{"compound": "HfZr5N6", "space_group": "C2/m", "method": "r2SCAN meta-GGA", "stiffness matrix element C11 [GPa]": 464, "stiffness matrix element C12 [GPa]": 150, "stiffness matrix element C13 [GPa]": 182, "stiffness matrix element C22 [GPa]": 467, "stiffness matrix element C23 [GPa]": 181, "stiffness matrix element C33 [GPa]": 432}